BeCN2 [R3m, rhombohedral] was studied in r²SCAN, where its formation enthalpy equals -0.5 eV atom⁻¹.
Within r²SCAN, TeSeO6 [R-3, rhombohedral] is found to have a net magnetic moment μ of 0.0 μB/atom.
Within r²SCAN, Pd2Nb2Ta [I4/mmm, tetragonal] is found to have a root-mean-square band velocity at EF of 4.64 10⁵ m/s.
MoBe2ZnN4 [I-42m, tetragonal] was studied in r²SCANh, where its calculated min. direct gap equals 3.46 eV and its ρ equals 4.97 g/cm³.
Within r²SCAN, LuLaS3 [Pnma, orthorhombic] is found to have a ρ of 5.59 g/cm³, a decomposition energy (negative if stable) of -13 meV atom⁻¹ and an atomisation energy per atom of 5.87 eV atom⁻¹.
Within r²SCAN, Li2Mg2Ga5Al [R3m] is found to have a ρ of 4.26 g/cm³, a decomposition energy (negative if stable) of 12 meV atom⁻¹, an atomisation energy per atom of 2.66 eV atom⁻¹ and a Fermi-level density of states of 0.16 per eV per atom.
CrTe2 [Pa-3] (spins ferromagnetic) was studied in revPBE (remark: doubtful: it includes the strain energy of another functional's geometry), where its formation enthalpy equals -0.1 eV atom⁻¹.
Mg3Rh4As [Im-3m] was studied in r²SCAN, Reuss's bound at 300 K, where its r2SCAN-calculated K_Reuss at 300 K equals 146.7 GPa.
Within r²SCAN with spin-orbit coupling, Pt2SeBr2 [I-4m2, tetragonal] is found to have a r²SCAN spin-splitting energy ΔE at the CBM of 147 meV, a valence-band-edge spin splitting calculated with r²SCAN of 22 meV and a valley splitting at the valence band maximum (r2SCAN) of 22 meV.
A two-dimensional (2D) nanosheet of ordered Hf0.5Zr0.5Se2 [C2/m, monoclinic] (1 layer thick) was studied in DFT-LDA, where its cleavage energy Ecl equals 0.3 J/m².
Be3CaO4 [Ama2, orthorhombic] was studied in r²SCAN, where its ρ equals 2.83 g/cm³, its decomposition energy (negative if stable) equals 65 meV atom⁻¹ and its atomisation energy per atom equals 6.08 eV atom⁻¹.
Within r²SCAN, KN(NH2) [C2/m] is found to have a ρ of 1.44 g/cm³, a decomposition energy (negative if stable) of 10 meV atom⁻¹ and an atomisation energy per atom of 3.35 eV atom⁻¹.